Simulation summary

PET-OMat-S (machine-learned potential) run on Ga₃N₂P (space group #157) finished: volume of the conventional unit cell (Z = 2) = 173.8 Å³, volume per atom = 14.49 Å³
PBE run on CuInSSe (space group R3m) finished: volume of the conventional unit cell (hexagonal axes) = 281.0 Å³, number of atoms in the cell = 12, volume per atom = 23.41 Å³
r²SCAN+rVV10 run on V₅WRu₄ (space group #123) finished: unit cell volume (10 atoms) = 134.5 Å³
HSE06 run on Cd₂ScGe (space group #123) finished: cell volume = 80.83 Å³, number of atoms in the cell = 4
r²SCAN run on Zr₄NiP (space group #97) finished: unit cell volume = 221.3 Å³, number of atoms in the cell = 12, volume per atom = 18.44 Å³
r²SCAN run on Nb3Mo3AlSi (space group R3) finished: conventional cell volume (hexagonal axes, 24 atoms) = 380.6 Å³
r²SCAN+rVV10 run on Hf₅HgF₂ (space group #156) finished: unit cell volume (8 atoms) = 149.4 Å³
r²SCAN run on Pb₃Si₄Ge₇ (space group #160) finished: unit cell volume (hexagonal axes) = 1070 Å³, number of formula units Z = 3
PBEsol run on ordered Sn₀.₇₅Si₀.₂₅ (space group #115) finished: unit cell volume (4 atoms) = 96.43 Å³
r²SCAN run on InBAs₂ (space group #160) finished: volume of the conventional unit cell (hexagonal axes, 24 atoms) = 498.0 Å³
PET-OMat-S (machine-learned potential) run on Ga3AlAs2Sb2 (space group P3m1) finished: cell volume V = 214.1 Å³, number of atoms in the cell = 8, volume per atom = 26.77 Å³
PBEsol run on Hf₂ZrTiO₈ (space group #115) finished: unit cell volume = 127.2 Å³, number of formula units Z = 1, volume per atom = 10.60 Å³
vdW-DF3-opt2 run on lanthanum diiodide (space group #139) finished: conventional cell volume = 211.2 Å³, number of atoms in the cell = 6
r²SCAN run on Mn₃CoNi₂As₃ (space group #44) finished: volume of the unit cell (18 atoms) = 261.4 Å³, volume per atom = 14.52 Å³
r²SCAN+rVV10 run on YC₃N₅ (space group #61) finished: cell volume (72 atoms) = 703.4 Å³
PBE run on titanium orthosilicate (space group #9) finished: unit-cell volume = 1020 Å³, number of formula units Z = 8
optB88-vdW run on Ba₂CdH₆ (space group #225) finished: cell volume V = 545.9 Å³, number of formula units Z = 4
r²SCAN run on SrLuCuCoO₅ (space group #99) finished: unit-cell volume = 107.6 Å³, number of atoms in the cell = 9
PBEsol run on LiFe₆SnGe₃ (space group #160) finished: volume of the unit cell (hexagonal axes) = 429.5 Å³, number of atoms in the cell = 33
r²SCAN+U run on Sr2FeIrO6 (space group P21/c) finished: unit-cell volume (20 atoms) = 243.6 Å³, volume per atom = 12.18 Å³
r²SCAN run on Cs₂TaCl₆ (space group #164) finished: unit cell volume = 271.8 Å³, number of formula units Z = 1
TM run on Mg₆Pd₂Cu (space group #164) finished: unit cell volume (9 atoms) = 153.6 Å³, volume per atom = 17.07 Å³
r²SCAN run on BGaAlP₃ (space group #156) finished: conventional cell volume (Z = 1) = 104.8 Å³
r²SCAN+rVV10 run on C₁₆H₁₀N₂OS (space group #2) finished: volume of the conventional unit cell (60 atoms) = 631.8 Å³
PBEsol run on LuSc₃C₃ (space group #9) finished: unit cell volume = 378.8 Å³, number of formula units Z = 4
HISS run on Ba₃CaSi₈ (space group #155) finished: volume of the unit cell (hexagonal axes) = 867.4 Å³, number of formula units Z = 3
optB88-vdW run on ScGaO₃ (space group #161) finished: unit cell volume (hexagonal axes) = 328.7 Å³, number of atoms in the cell = 30, volume per atom = 10.96 Å³
HSE06 run on CrPd5Cu2 (space group I4/mmm) (remark: not the ground state; doubtful: the cell isn't fully relaxed) finished: unit cell volume = 229.3 Å³, number of atoms in the cell = 16
PBE run on wurtzite cadmium telluride finished: volume of the conventional unit cell (4 atoms) = 143.7 Å³, volume per atom = 35.94 Å³
PBEsol run on Fe₂PtCo (space group #25) finished: unit-cell volume = 146.0 Å³, number of formula units Z = 3
PET-OMat-S (machine-learned potential) run on Ca₂TiMnO₆ (space group #123) finished: volume of the unit cell (Z = 1) = 113.0 Å³
r²SCAN run on elpasolite CLLC finished: unit cell volume = 1226 Å³, number of formula units Z = 4, volume per atom = 30.66 Å³